| formula | space group | case | theory | (+1/0) CTL above the VBM [eV] | (+1/0) CTL below the CBM [eV] |
|---|---|---|---|---|---|
| Y3Cu3Sb4 | #220 | interstitial H atom | r2SCAN with HSE06 band edges | 0.62 | 0.01 |